crystal; symmetry; theory; result
C13H19ClINO; P-1; r2SCAN+rVV10; "mean atoms-in-molecules (AIM) basin volume for C 9.7 Å^3; mean atoms-in-molecules (AIM) basin volume for H 6.2 Å^3; mean atoms-in-molecules (AIM) basin volume for O 19.7 Å^3; mean atoms-in-molecules (AIM) basin volume for N 9.6 Å^3; mean atoms-in-molecules (AIM) basin volume for I 53.8 Å^3; mean atoms-in-molecules (AIM) basin volume for Cl 31.7 Å^3"
YAu4In3; R-3m; r2SCAN; "mean atoms-in-molecules (AIM) basin volume for Y 15.2 Å^3; mean atoms-in-molecules (AIM) basin volume for Au 24.7 Å^3; mean atoms-in-molecules (AIM) basin volume for In 18.3 Å^3"